{"formula": "C6H16O4SSn", "sg": "P-1", "case": "electrons", "xc": "HSE06 + SOC", "S at carrier concentration 1e+18 cm⁻³ and T = 300 K [μV K⁻¹]": -476, "S at carrier concentration 1e+19 cm⁻³ and T = 300 K [μV K⁻¹]": -281, "S at carrier concentration 1e+20 cm⁻³ and T = 300 K [μV K⁻¹]": -112, "S at carrier concentration 1e+21 cm⁻³ and T = 300 K [μV K⁻¹]": -21}
{"formula": "yavapaiite-type BaSnP2O8", "case": "electron transport", "xc": "r2SCAN + SOC", "S at carrier concentration 1e+18 cm⁻³ and T = 300 K [μV K⁻¹]": -440, "S at carrier concentration 1e+19 cm⁻³ and T = 300 K [μV K⁻¹]": -247, "S at carrier concentration 1e+20 cm⁻³ and T = 300 K [μV K⁻¹]": -89, "S at carrier concentration 1e+21 cm⁻³ and T = 300 K [μV K⁻¹]": -25}
{"formula": "SrMgF4", "sg": "Cmcm", "case": "holes", "xc": "HSE06 + SOC", "remark": "The holes are so heavy that they may hop rather than move in bands, which the calculation assumes", "S at carrier concentration 1e+18 cm⁻³ and T = 300 K [μV K⁻¹]": 810, "S at carrier concentration 1e+19 cm⁻³ and T = 300 K [μV K⁻¹]": 612, "S at carrier concentration 1e+20 cm⁻³ and T = 300 K [μV K⁻¹]": 413, "S at carrier concentration 1e+21 cm⁻³ and T = 300 K [μV K⁻¹]": 215}
{"formula": "ordered Ba1.5Sr0.5MgSi2O7", "sg": "Cm", "case": "holes", "xc": "HSE06 + SOC", "remark": "The holes are so heavy that they may hop rather than move in bands, which the calculation assumes", "S at carrier concentration 1e+18 cm⁻³ and T = 300 K [μV K⁻¹]": 752, "S at carrier concentration 1e+19 cm⁻³ and T = 300 K [μV K⁻¹]": 554, "S at carrier concentration 1e+20 cm⁻³ and T = 300 K [μV K⁻¹]": 356, "S at carrier concentration 1e+21 cm⁻³ and T = 300 K [μV K⁻¹]": 166}